Computed values

According to r²SCAN+rVV10, amorphous Al75Mg19La6 oxide (remark: a learned potential made the glass) has a vibrational entropy at 300 K of 1.73 k_B per atom and a zero-point energy of 85.9 meV/atom.

According to r²SCAN+rVV10, a-Si₀.₇₆Na₀.₂₄O₁.₆₄ (remark: a learned potential made the glass; the cells have voids) has a vibrational entropy at 300 K of 1.95 k_B per atom and a zero-point energy of 96.4 meV/atom.

According to r²SCAN+rVV10, a-HfBaAlOxNy (Hf:Ba:Al = 68:19:13, O:N = 69:31) (remark: a learned potential made the glass) has a vibrational entropy at 300 K of 2.65 k_B per atom and a zero-point energy of 66.0 meV/atom.

According to r²SCAN+rVV10, amorphous Si oxynitride with 50% N (remark: a learned potential made the glass) has a vibrational entropy at 300 K of 1.37 k_B per atom and a zero-point energy of 109 meV/atom.

At the r²SCAN level, amorphous Fe42Co31Mo15Ta12 (remark: a learned potential made the glass; some cells are partly ordered) shows a vibrational entropy at 300 K of 3.82 k_B per atom and a zero-point energy of 33.9 meV/atom.

At the r²SCAN+rVV10 level, amorphous Ge18Sb17Se65 (remark: a learned potential made the glass) shows a vibrational entropy at 300 K of 5.04 k_B per atom and a zero-point energy of 25.9 meV/atom.

According to r²SCAN, amorphous Co66B22W12 (remark: a learned potential made the glass) has a vibrational entropy at 300 K of 3.07 k_B per atom and a zero-point energy of 48.6 meV/atom.

According to r²SCAN+rVV10, a-Al₀.₈₂La₀.₁₈O₁.₅ (remark: a learned potential made the glass) has a vibrational entropy at 300 K of 1.88 k_B per atom and a zero-point energy of 83.9 meV/atom.

According to r²SCAN, a-N₂₆Ti₆₂Zn₁₂ (remark: a learned potential made the glass; some cells are partly ordered) has a vibrational entropy at 300 K of 2.73 k_B per atom and a zero-point energy of 55.2 meV/atom.

According to r²SCAN+rVV10, a-Ge₂₂Sb₂₇Sn₁₅Te₃₆ (remark: a learned potential made the glass) has a vibrational entropy at 300 K of 5.70 k_B per atom and a zero-point energy of 19.3 meV/atom.

At the r²SCAN+rVV10 level, a-SiLaAlOxNy (Si:La:Al = 82:12:6, O:N = 52:48) (remark: a learned potential made the glass) shows a vibrational entropy at 300 K of 1.59 k_B per atom and a zero-point energy of 101 meV/atom.

According to r²SCAN+rVV10, a-As₂₉Ge₂₃S₂₄Se₂₄ (remark: a learned potential made the glass) has a vibrational entropy at 300 K of 4.34 k_B per atom and a zero-point energy of 33.0 meV/atom.

According to r²SCAN+rVV10, a-SiCaOxNy (Si:Ca = 66:34, O:N = 41:59) (remark: a learned potential made the glass) has a vibrational entropy at 300 K of 1.73 k_B per atom and a zero-point energy of 94.5 meV/atom.

At the r²SCAN+rVV10 level, a-Ge₁₅P₁₅Se₃₅Te₃₅ (remark: a learned potential made the glass) shows a vibrational entropy at 300 K of 5.08 k_B per atom and a zero-point energy of 27.3 meV/atom.

At the r²SCAN+rVV10 level, a-Si₀.₅₅Zr₀.₂₅Ti₀.₂O₂ (remark: a learned potential made the glass) shows a vibrational entropy at 300 K of 1.92 k_B per atom and a zero-point energy of 89.7 meV/atom.

According to r²SCAN+rVV10, a-Hf₀.₅₃Sc₀.₄₇O₁.₇₆₅ (remark: a learned potential made the glass) has a vibrational entropy at 300 K of 2.31 k_B per atom and a zero-point energy of 68.1 meV/atom.

According to r²SCAN, Co₆₉Fe₁₇Ta₁₄ metallic glass (remark: a learned potential made the glass; some cells are partly ordered) has a vibrational entropy at 300 K of 3.78 k_B per atom and a zero-point energy of 34.5 meV/atom.

At the r²SCAN+rVV10 level, a-Si₀.₇₁P₀.₁₅Al₀.₁₄O₂.₀₀₅ (remark: a learned potential made the glass; the cells have voids) shows a vibrational entropy at 300 K of 1.71 k_B per atom and a zero-point energy of 104 meV/atom.

At the r²SCAN+rVV10 level, a-Sb₃₀Se₄₆Te₂₄ (remark: a learned potential made the glass) shows a vibrational entropy at 300 K of 5.66 k_B per atom and a zero-point energy of 20.0 meV/atom.

According to r²SCAN+rVV10, a-B₀.₅₃Ca₀.₂Si₀.₁₈Al₀.₀₉O₁.₄₉ (remark: a learned potential made the glass) has a vibrational entropy at 300 K of 1.76 k_B per atom and a zero-point energy of 109 meV/atom.

According to r²SCAN, Ti₀.₆Ca₀.₄ metallic glass (remark: a learned potential made the glass; the alloy has partly unmixed) has a vibrational entropy at 300 K of 4.29 k_B per atom and a zero-point energy of 29.2 meV/atom.

According to r²SCAN, B₂₅Fe₁₅Ni₆₀ metallic glass (remark: a learned potential made the glass) has a vibrational entropy at 300 K of 2.98 k_B per atom and a zero-point energy of 49.8 meV/atom.

According to r²SCAN+rVV10, a-Si–B–C–H (64 at.% Si, 18 at.% B, 5 at.% C and 13 at.% H, 2.414 g/cc) (remark: a learned potential made the glass) has a vibrational entropy at 300 K of 1.92 k_B per atom and a zero-point energy of 95.2 meV/atom.

According to r²SCAN+rVV10, a-Si₀.₆₂N₀.₃₈ (2.305 g/cc) (remark: a learned potential made the glass) has a vibrational entropy at 300 K of 1.67 k_B per atom and a zero-point energy of 88.7 meV/atom.